r2SCAN predicts that CrNi15Sn4 (space group P4/mmm) has a Cr-projected spin moment magnitude from a calculation with spin-orbit coupling of 2.33 μB and a total spin moment (SOC included) of 1.54 μB per formula unit.

r2SCAN gives Tl2Gd3Cu5S8 (space group Cm) a Gd-projected spin moment magnitude from a calculation with spin-orbit coupling of 6.92 μB.

r2SCAN predicts that W2Mn21C6 (space group Fm-3m) has a W-projected spin moment magnitude from a calculation with spin-orbit coupling of 0.36 μB and a total spin moment (SOC included) of 14.95 μB per formula unit.

r2SCAN predicts that ordered Zr0.75Ti0.25Te (space group Pmn21) has a Ti-projected spin moment magnitude from a calculation with spin-orbit coupling of 1.04 μB.

r2SCAN+U gives Ca15NiIr4O24 (space group C2) a Ni-projected spin moment magnitude from a calculation with spin-orbit coupling of 1.66 μB.

r2SCAN+rVV10 predicts that La2GdSb3 (space group P-3m1) has a Gd-projected spin moment magnitude from a calculation with spin-orbit coupling of 7.05 μB and a total spin moment (SOC included) of 6.97 μB per formula unit.

r2SCAN gives TiW (space group Fd-3m) a Ti-projected spin moment magnitude from a calculation with spin-orbit coupling of 0.68 μB and a total spin moment (SOC included) of 0.87 μB per formula unit.

r2SCAN+rVV10 predicts that Tl3NpTi2Te6 (space group C2/m) has a Np-projected spin moment magnitude from a calculation with spin-orbit coupling of 3.59 μB and a Ti-projected spin moment magnitude from a calculation with spin-orbit coupling of 0.94 μB.

r2SCAN gives Mg2CrPt9 (space group P4/mmm) a Cr-projected spin moment magnitude from a calculation with spin-orbit coupling of 3.03 μB.

r2SCAN predicts that MoPt9Al2 (space group P4/mmm) has a Mo-projected spin moment magnitude from a calculation with spin-orbit coupling of 0.65 μB.

r2SCAN gives Hf3NbV8 (space group R3m) a Nb-projected spin moment magnitude from a calculation with spin-orbit coupling of 0.17 μB and a total spin moment (SOC included) of 2.46 μB per formula unit.

r2SCAN predicts that RuRhPt4 (space group P4/mmm) has a Rh-projected spin moment magnitude from a calculation with spin-orbit coupling of 0.97 μB.

r2SCAN+U predicts that Ba4NpZr3O12 (space group Im-3m) has a Np-projected spin moment magnitude from a calculation with spin-orbit coupling of 2.42 μB.

r2SCAN predicts that CmPt2Sn (space group P63/mmc) has an absolute local spin moment on curium including SOC of 6.66 μB.

r2SCAN+U gives Na2Cu2PoO6 (space group C2/m) a Cu-projected spin moment magnitude from a calculation with spin-orbit coupling of 0.68 μB.

r2SCAN+U predicts that Cs3KPu2Br9 (space group P-1) has a Pu-projected spin moment magnitude from a calculation with spin-orbit coupling of 5.02 μB.

r2SCAN+rVV10 gives UV2Se6 (space group C2/m) a U-projected spin moment magnitude from a calculation with spin-orbit coupling of 0.97 μB, a V-projected spin moment magnitude from a calculation with spin-orbit coupling of 1.54 μB, a Se-projected spin moment magnitude from a calculation with spin-orbit coupling of 0.11 μB and a total spin moment (SOC included) of 3.93 μB per formula unit.